With r²SCAN, we obtain for Nb3Al2C (space group No. 213) (temp. 600 K) a cubic-to-harmonic force ratio in percent at classical thermal displacements of 16, a 100 × τ_4ph⁻¹/τ_total⁻¹ for heat-carrying modes of 5 and an off-diagonal contribution to lattice thermal conductivity in percent of 3.

Calculations on V4Mo5 (space group No. 12) with r²SCAN yield an elastic constant C11 of 316 GPa, an elastic constant C12 of 219 GPa, an elastic constant C13 of 173 GPa, an elastic constant C22 of 356 GPa, an elastic constant C23 of 154 GPa and an elastic constant C33 of 394 GPa.